Computed values

Rb2NiPdF6 in Fm-3m; r²SCAN+U; unit cell volume (Z = 4): 586.4 Å³; volume per atom: 14.66 Å³
Ge₂Si in Imm2; GFN1-xTB (tight binding); unit cell volume: 282.4 Å³; number of formula units Z: 4
TaC in P3m1; r²SCAN; unit cell volume (20 atoms): 278.4 Å³; volume per atom: 13.92 Å³
YScGe3 in P63/mmc; r²SCAN; unit cell volume (Z = 2): 210.6 Å³
Cu3Te2 in P4mm; SCAN; unit cell volume: 95.38 Å³; number of formula units Z: 1; volume per atom: 19.08 Å³
α-Sr₂CuB₂O₆; r²SCAN; unit cell volume: 271.5 Å³; number of formula units Z: 2
Al₂GaB₂As₅ in R3m; r²SCAN; unit cell volume (hexagonal axes): 576.3 Å³; number of atoms in the cell: 30; volume per atom: 19.21 Å³
ordered SrHf₀.₅Zr₀.₅O₃ in P4/mmm; GGA-PBE; unit cell volume (10 atoms): 144.1 Å³
B₆O₇N₅H₁₁ in P2₁; HSE06+D3; unit cell volume (58 atoms): 490.1 Å³; volume per atom: 8.450 Å³
CaAt₂ in P3̄m1; r²SCAN+rVV10; unit cell volume: 129.9 Å³; number of atoms in the cell: 3
In₃Au₂Ca₂ in C2/m; r²SCAN; unit cell volume: 338.8 Å³; number of formula units Z: 2
Ni₆Sc₂B in Fm3̄m; r²SCAN; unit cell volume (Z = 4): 423.7 Å³
GaSc₅N₆ in P6̄m2; MACE-MPA-0+D3(BJ) (machine-learned potential); unit cell volume (12 atoms): 153.3 Å³
AgScCdAl in Pmmm; GGA-PBEsol; unit cell volume: 74.57 Å³; number of atoms in the cell: 4
CuFe₂Y₆ in Immm; r²SCAN; unit cell volume: 902.2 Å³; number of atoms in the cell: 36
ZnCdGa4Se8 in C2; GGA-PBEsol; unit cell volume: 683.2 Å³; number of formula units Z: 2; volume per atom: 24.40 Å³
Zr3Au2 in I4/mmm; MS-B86bl; unit cell volume (10 atoms): 204.5 Å³
SnNiAg₂ in Pmn2₁; PET-OMat-S (machine-learned potential); unit cell volume: 136.0 Å³; number of atoms in the cell: 8; volume per atom: 17.00 Å³
Hf₃ZrO₈ in P4̄m2; MACE-MPA-0 (machine-learned potential); unit cell volume: 173.3 Å³; number of formula units Z: 1
Y₂S₃ in P3̄m1; r²SCAN; unit cell volume: 117.5 Å³; number of atoms in the cell: 5
Cu9O8 in Cmmm; r²SCAN; unit cell volume (Z = 2): 370.6 Å³
NbP in P6̄m2; GGA-PBEsol; unit cell volume: 31.18 Å³; number of formula units Z: 1
KHI₂ in R3̄m; optPBE-vdW; unit cell volume (hexagonal axes): 543.8 Å³; number of atoms in the cell: 12; volume per atom: 45.32 Å³
CuAgLi₂F₆ in R3̄; r²SCAN; unit cell volume (hexagonal axes): 359.4 Å³; number of atoms in the cell: 30
Ba2Se3 in I41md; HSE; unit cell volume (20 atoms): 649.6 Å³; volume per atom: 32.48 Å³
TaV6 in I4/mmm; PET-MAD-S 1.6 (machine-learned potential); unit cell volume (14 atoms): 199.2 Å³
NiFeCu₂Co₆ in Amm2; PET-OMat-S (machine-learned potential); unit cell volume (20 atoms): 221.7 Å³; volume per atom: 11.08 Å³
NiRu₇ in Im3̄m; GGA-PBEsol; unit cell volume (16 atoms): 214.1 Å³
MgPb₂Se₂Te in P3̄m1; GGA-PBEsol; unit cell volume: 163.7 Å³; number of formula units Z: 1
Cd₂Co in Fddd; r²SCAN; unit cell volume (48 atoms): 858.7 Å³
ordered FrBr₀.₄I₀.₆ in C2/m; PET-MAD-S 1.6+D3(BJ) (machine-learned potential) (remark: doubtful: it relaxed to a cell whose proportions differ from the given one's by over 8%); unit cell volume (20 atoms): 1100 Å³
Fr2KYI6 in Fm-3m; PET-MAD-S 1.6 (machine-learned potential); unit cell volume (40 atoms): 2071 Å³; volume per atom: 51.79 Å³